formula	space group	functional	result
Rb2ClBr	P4mm, tetragonal	DFT-LDA	unit cell volume 342.7 Å³; number of atoms in the cell 12
CoFe3B2	Fmm2, orthorhombic	r²SCAN	cell volume 216.0 Å³; number of atoms in the cell 24